Calculated properties

Within r2SCAN, AlNi6W [P4/mmm] is found to have an E above hull of 24 meV atom⁻¹, an E_coh of 5.16 eV/atom, a Fermi-level density of states of 0.78 per eV per atom, a band-structure Sommerfeld coefficient γ_band of 14.72 mJ/(mol K²), a mass density of 10.35 g/cm^3 and a heat of formation with spin-orbit effects included of -0.227 eV/atom.